[r2SCAN] Ag1 Co1 S2 [P6₃/mmc]: electron effective mass in the ab plane = 0.51 m0, me* along c = 0.40 m0